First-principles data

Calculations on orthorhombic W3RhB3 in Cmcm with DFT-r2SCAN yield a product of resistivity and electron mean free path along the least favourable axis of 21.7 ×10⁻¹⁶ Ω m².